Computed values

SrCuMnGe2 in I-4m2 by DFT (PBEsol) (remark: other calculations of this phase find no net moment) → total magnetic moment 3.34 μB/formula unit
cubic Ni₃BaGe₃ in Pm3̄n by r2SCAN meta-GGA → net magnetic moment 0.00 μB/formula unit
cubic GaFe in Pm3̄m by r²SCAN+SOC → net magnetic moment 2.25 μB/formula unit
trigonal Fe₃MnN₄ in P3m1 by r2SCAN meta-GGA → net magnetic moment 0.00 μB/formula unit
trigonal VHf₄TaC₃ in P3m1 by DFT (PBEsol) → M_tot per f.u. 0.21 μ_B
HgP2 in P43212 by r2SCAN meta-GGA → magnetic moment 0.00 μB per formula unit
orthorhombic Rh₃Sr₂Ge₅ in Ibam by r2SCAN meta-GGA → net moment per formula unit 0.00 μB
tetragonal CuPd₆Ti in P4/mmm by r2SCAN meta-GGA → net magnetic moment 0.00 μB per formula unit
KLiMn2O4 in Pmm2 by DFT (PBEsol) (remark: another spin order may be lower) → M_tot per f.u. 8.0 μ_B
tetragonal CoCuLaGe₂ in I4̄m2 by DFT (PBEsol) → total magnetic moment 0.97 μB per formula unit
rhombohedral Np₃LiRb₄S₈ in R3̄m by r²SCAN+rVV10 → magnetic moment per formula unit 10.00 μB
orthorhombic Al₄Ni₂Sc₃ in Cmcm by r2SCAN meta-GGA (remark: the magnetic order is undecided) → magnetic moment per formula unit 0.26 μB
rhombohedral BiTm₆O₁₂ in R3̄ by r2SCAN meta-GGA (remark: 4f moments left out) → total magnetic moment 1.00 μB per formula unit
orthorhombic PdK₂H₃ in Immm by r²SCAN+rVV10 → total spin moment per formula unit 0.00 μB
orthorhombic Cs₃H₂F₄I in Amm2 by r2SCAN meta-GGA → magnetic moment per formula unit 0.00 μB
monoclinic Y₃Tl₅S₁₂ in C2/m by r2SCAN meta-GGA → total spin moment 0.00 μB per formula unit